compound  space group  method  remark  maximum zone-center phonon frequency (no LO-TO splitting) [1/cm]
Mg3PbSe4  No. 215  PET-OMat-S+D3(BJ) (machine-learned potential)  without LO-TO splitting  280